First-principles data

At the r²SCAN+rVV10 with HSE06 band edges level, a vertical ZrSe<sub>2</sub>/PtSeS heterostructure of monolayers shows an electron barrier from the lower sheet into the upper of -0.324 eV.
According to r²SCAN+rVV10 with HSE06 band edges, a vertical BiOBr/MoO<sub>3</sub> heterostructure of monolayers has an electron barrier from the lower sheet into the upper of 1.73 eV.
According to r²SCAN+rVV10 with HSE06 band edges, a vertical SiH/phosphorene heterostructure of monolayers has an electron barrier from the lower sheet into the upper of 1.21 eV.
At the r²SCAN+rVV10 with HSE06 band edges level, a vertical PtTeS/W<sub>0.75</sub>Mo<sub>0.25</sub>Se<sub>2</sub> heterostructure of monolayers (remark: unreliable, as it has next to no gap) shows an electron barrier from the lower sheet into the upper of -1.50 eV.
At the r²SCAN+rVV10 with HSE06 band edges level, a vertical MoSe<sub>2</sub>/SiH heterostructure of monolayers shows an electron barrier from the lower sheet into the upper of -1.17 eV.
According to r²SCAN+rVV10 with HSE06 band edges, InSe on HfS2 has an electron barrier from the lower sheet into the upper of 0.771 eV.
At the r²SCAN+rVV10 with HSE06 band edges level, a vertical MoS<sub>2</sub>/WS<sub>2</sub> heterostructure of monolayers shows an electron barrier from the lower sheet into the upper of -0.356 eV.
At the r²SCAN+rVV10 with HSE06 band edges level, a vertical HfNCl/SnS<sub>2</sub> heterostructure of monolayers shows an electron barrier from the lower sheet into the upper of 0.827 eV.